First-principles data

r2SCAN meta-GGA gives GaInZnO4 [#160] (remark: signs depend on the cell's orientation) an electronic contribution to the electro-optic coefficient r33 of -0.15 pm/V, an electronic contribution to the electro-optic coefficient r51 of 0.50 pm/V, an electronic contribution to the electro-optic coefficient r13 of 0.50 pm/V and an electronic contribution to the electro-optic coefficient r22 of 0.11 pm/V.